First-principles data

crystal	symmetry	method	E_form [eV atom⁻¹]
Al3In4PAs6	R3m, #160	DFT (PBEsol)	-0.28